Calculated properties

half-Heusler YPdBi (space group F-43m), Sn on Bi's site, in the growth that favours it most | r²SCAN with HSE06 band edges (remark: Its formation energy is below zero at every Fermi level, so either the crystal takes up this defect in bulk, or a competing phase that would limit it isn't listed) | formation energy at the VBM for charge state 0 -0.29 eV | formation energy at the VBM for charge state -1 -0.28 eV
Er2HfS5 (space group No. 62), erbium-on-hafnium antisite, at the defect's most favorable μ limit | r²SCAN with HSE06 band edges (remark: further charges may be stable) | formation energy at the VBM for charge state +1 1.43 eV | formation energy at the VBM for charge state 0 1.39 eV | formation energy at the VBM for charge state -1 1.45 eV
Ba3(BO3)As (space group No. 194), fluorine dopant on an oxygen site, at the defect's most favorable μ limit | r²SCAN with HSE06 band edges | formation energy at the VBM for charge state -1 4.17 eV
MgGa2GeN4 (space group No. 121), nitrogen vacancy, at the defect's most favorable μ limit | r²SCAN with HSE06 band edges | formation energy at the VBM for charge state +3 -0.86 eV | formation energy at the VBM for charge state +2 -0.56 eV | formation energy at the VBM for charge state +1 -0.09 eV | formation energy at the VBM for charge state 0 2.72 eV | formation energy at the VBM for charge state -1 5.92 eV
Ag2Al2SeS3 (space group No. 5), sulfur-on-aluminum antisite, at the defect's most favorable μ limit | r²SCAN with HSE06 band edges | formation energy at the VBM for charge state +2 2.76 eV | formation energy at the VBM for charge state +1 2.56 eV | formation energy at the VBM for charge state 0 3.27 eV | formation energy at the VBM for charge state -1 4.52 eV | formation energy at the VBM for charge state -2 6.77 eV | formation energy at the VBM for charge state -3 9.21 eV
LiH (space group Fm-3m), Cd on Li's site, in the growth that favours it most | r²SCAN with HSE06 band edges (remark: further charges may be stable) | formation energy at the VBM for charge state +1 -0.32 eV | formation energy at the VBM for charge state -1 7.35 eV
HgIn4P4S (space group No. 160), carbon dopant on a phosphorus site, under growth conditions most conducive to the defect, on the 3a site at (0, 0, 0.25) | r²SCAN+rVV10 with HSE06 band edges | formation energy at the VBM for charge state +1 3.79 eV | formation energy at the VBM for charge state 0 3.57 eV | formation energy at the VBM for charge state -1 3.60 eV
Al4SnSe7 (space group No. 7), interstitial selenium, at the defect's most favorable μ limit | r²SCAN+rVV10 with HSE06 band edges | formation energy at the VBM for charge state +2 0.26 eV | formation energy at the VBM for charge state +1 1.05 eV | formation energy at the VBM for charge state 0 1.58 eV | formation energy at the VBM for charge state -1 3.09 eV | formation energy at the VBM for charge state -2 5.29 eV
ordered Ga0.875Al0.125P (space group No. 216), silicon dopant on an aluminum site, at the defect's most favorable μ limit | r²SCAN with HSE06 band edges | formation energy at the VBM for charge state +1 -0.97 eV | formation energy at the VBM for charge state 0 1.26 eV | formation energy at the VBM for charge state -1 3.74 eV
α-molybdenum(IV) telluride, fluorine dopant on a tellurium site, at the defect's most favorable μ limit | r²SCAN+rVV10 with HSE06 band edges | formation energy at the VBM for charge state +1 1.15 eV | formation energy at the VBM for charge state 0 1.91 eV | formation energy at the VBM for charge state -1 3.19 eV
strontium zinc tungstate (space group No. 14), oxygen vacancy, 4e site at (0.31, 0.24, 0.03), most favorable growth conditions for the defect | r²SCAN with HSE06 band edges (remark: The perfect crystal gains by a distortion that a defect or a carrier set off in another calculation, so it is probably unstable at 0 K, and these numbers are for the undistorted form) | formation energy at the VBM for charge state +2 -4.81 eV | formation energy at the VBM for charge state +1 -1.25 eV | formation energy at the VBM for charge state 0 2.30 eV | formation energy at the VBM for charge state -1 6.26 eV
sodium monophosphide (space group No. 19), oxygen dopant on a phosphorus site, under growth conditions most conducive to the defect, on the 4a site at (0.15, 0.18, 0.12) | r²SCAN with HSE06 band edges | formation energy at the VBM for charge state +1 2.19 eV | formation energy at the VBM for charge state 0 2.27 eV | formation energy at the VBM for charge state -1 3.10 eV
SnB4O7 (space group Pmn21), F on O's site, site 2a at 0 0.77 0.34, in the growth that favours it most | r²SCAN with HSE06 band edges | formation energy at the VBM for charge state +1 -0.83 eV | formation energy at the VBM for charge state 0 3.32 eV | formation energy at the VBM for charge state -1 8.11 eV
1T-SnSeS, selenium vacancy, at the defect's most favorable μ limit | r²SCAN+rVV10 with HSE06 band edges | formation energy at the VBM for charge state +2 -0.59 eV | formation energy at the VBM for charge state 0 1.33 eV
zincite (zinc(II) oxide), interstitial manganese atom, at the defect's most favorable μ limit | r²SCAN with HSE06 band edges (remark: further charges may be stable) | formation energy at the VBM for charge state +4 -2.58 eV | formation energy at the VBM for charge state +3 -2.41 eV
HfAs8O18 (space group No. 15), nitrogen dopant on an oxygen site, 8f site at (0.05, 0.46, 0.15), most favorable growth conditions for the defect | r²SCAN with HSE06 band edges | formation energy at the VBM for charge state +1 3.17 eV | formation energy at the VBM for charge state 0 4.39 eV | formation energy at the VBM for charge state -1 6.05 eV
Ag2ZnSiTe4 (space group No. 82), lithium dopant on a zinc site, at the defect's most favorable μ limit | r²SCAN+rVV10 with HSE06 band edges | formation energy at the VBM for charge state 0 0.67 eV | formation energy at the VBM for charge state -1 0.72 eV
Bi3InO6 (space group No. 148), lead dopant on a bismuth site, at the defect's most favorable μ limit | r²SCAN with HSE06 band edges | formation energy at the VBM for charge state -1 1.75 eV
K2Cd(SeO3)2 (space group R-3m), interstitial Cd, in the growth that favours it most | r²SCAN with HSE06 band edges (remark: further charges may be stable) | formation energy at the VBM for charge state +1 1.68 eV | formation energy at the VBM for charge state 0 4.79 eV
molybdic oxide (space group No. 33), antimony dopant on a molybdenum site, at the defect's most favorable μ limit | r²SCAN with HSE06 band edges | formation energy at the VBM for charge state +3 -0.28 eV | formation energy at the VBM for charge state +2 -0.27 eV | formation energy at the VBM for charge state 0 2.48 eV | formation energy at the VBM for charge state -1 3.56 eV
ordered In0.75Al0.25As (space group No. 215), promethium dopant on an indium site, at the defect's most favorable μ limit | r²SCAN+rVV10 with HSE06 band edges | formation energy at the VBM for charge state +1 2.44 eV | formation energy at the VBM for charge state 0 2.02 eV
barylite-1O (BaBe2Si2O7), beryllium-on-silicon antisite, at the defect's most favorable μ limit | r²SCAN with HSE06 band edges (remark: further charges may be stable) | formation energy at the VBM for charge state 0 3.00 eV | formation energy at the VBM for charge state -1 5.19 eV | formation energy at the VBM for charge state -2 8.12 eV
zirconium(IV) sulfide (space group No. 186), zirconium vacancy, at the defect's most favorable μ limit | r²SCAN+rVV10 with HSE06 band edges | formation energy at the VBM for charge state +2 2.40 eV | formation energy at the VBM for charge state +1 3.01 eV | formation energy at the VBM for charge state 0 3.23 eV | formation energy at the VBM for charge state -1 4.79 eV | formation energy at the VBM for charge state -2 5.59 eV | formation energy at the VBM for charge state -3 7.68 eV
ordered Ge0.125Si0.875 (space group No. 215), indium dopant on a germanium site, at the defect's most favorable μ limit | r²SCAN with HSE06 band edges | formation energy at the VBM for charge state 0 1.77 eV | formation energy at the VBM for charge state -1 1.82 eV